* Hf3Co2Cu in Cmmm: r²SCAN total DOS at the Fermi energy calculated with SOC 0.46 per eV per atom, atomization energy per atom with SOC 5.51 eV/atom
* intermetallic ScPt₆Ga in P4/mmm: r²SCAN total DOS at the Fermi energy calculated with SOC 0.69 per eV per atom
* iridium vanadium telluride IrV₅Te₁₂ in Cm: r2SCAN+rVV10 total DOS at the Fermi energy calculated with SOC 0.37 per eV per atom
* intermetallic SrAlBi in Pnma: r2SCAN+rVV10 total DOS at the Fermi energy calculated with SOC 0.16 per eV per atom
* intermetallic ZrPtBi in I4/mmm: r2SCAN+rVV10 total DOS at the Fermi energy calculated with SOC 0.44 per eV per atom
* francium potassium nitride FrKN₄ in I4₁/amd: r²SCAN total DOS at the Fermi energy calculated with SOC 0.48 per eV per atom
* intermetallic Mn₂IrPt₅ in Pbam: r²SCAN total DOS at the Fermi energy calculated with SOC 0.67 per eV per atom, atomization energy per atom with SOC 5.25 eV/atom
* Fe2Ni6Au in C2/m: r²SCAN total DOS at the Fermi energy calculated with SOC 0.76 per eV per atom
* Zr2PbC in P63/mmc: r²SCAN total DOS at the Fermi energy calculated with SOC 0.41 per eV per atom
* intermetallic SrZnIn₂Sn in I4mm: r²SCAN total DOS at the Fermi energy calculated with SOC 0.21 per eV per atom
* intermetallic LaMgPt₂Ga in I-4m2: r²SCAN total DOS at the Fermi energy calculated with SOC 0.53 per eV per atom
* titanium tin carbide Ti₄Sn₂C in I4/mmm: r²SCAN total DOS at the Fermi energy calculated with SOC 0.42 per eV per atom
* SrPt2Zn in R-3m: r²SCAN total DOS at the Fermi energy calculated with SOC 0.35 per eV per atom
* intermetallic Fe₂RhAu in I4/mmm: r²SCAN total DOS at the Fermi energy calculated with SOC 0.60 per eV per atom
* intermetallic Mn₃Pt₁₂Zn in P4/mmm: r²SCAN total DOS at the Fermi energy calculated with SOC 0.78 per eV per atom, atomization energy per atom with SOC 5.01 eV/atom
* ordered Hf₀.₅Ti₀.₅Ta₇ in Cmmm: r²SCAN total DOS at the Fermi energy calculated with SOC 1.40 per eV per atom, atomization energy per atom with SOC 7.20 eV/atom